Computed values

Q: What does r2SCAN give for tetragonal intermetallic MnRhPd (I4mm)?
A: The volume of the conventional unit cell is 85.02 Å³, the number of formula units Z is 2 and the volume per atom is 14.17 Å³.

Task: estimate the r2SCAN result for orthorhombic yttrium sesquitelluride (Cmcm).
Answer: volume of the conventional unit cell 648.2 Å³, number of atoms in the cell 20 and volume per atom 32.41 Å³

Task: estimate the r2SCAN result for tetragonal intermetallic Ti4WGa3 (P4/mmm).
Answer: volume of the unit cell (8 atoms) 125.1 Å³ and volume per atom 15.64 Å³

Q: What does PBEsol give for MgO (R-3m)?
A: The unit-cell volume (hexagonal axes) is 453.6 Å³, the number of formula units Z is 24 and the volume per atom is 9.450 Å³.

Task: estimate the PBE result for Th2OsTe (R-3m).
Answer: cell volume (hexagonal axes, Z = 3) 351.8 Å³

Task: estimate the rVV10 result for HfPt2Se3Te3 (P3m1).
Answer: unit-cell volume (Z = 1) 230.3 Å³ and volume per atom 25.59 Å³

Task: estimate the r2SCAN result for orthorhombic intermetallic Co2Ni3Zn5 (C222_1).
Answer: volume of the conventional unit cell 485.2 Å³ and number of formula units Z 4

Task: estimate the r2SCAN result for NbPt (P4/mmm).
Answer: cell volume V (2 atoms) 32.30 Å³